the study of a defect in DD-RSH-CAM (with r2SCAN's lattice and size correction) predicts that K on Ca's site in calcium-ferrite-type CaGa2O4 (Pnma) has a donor level below the CBM (DD-RSH-CAM) of 4.34 eV, a defect acceptor level above the VBM (DD-RSH-CAM) of 2.06 eV and a DD-RSH-CAM depth of the defect's deepest level from the nearer band edge of 2.06 eV.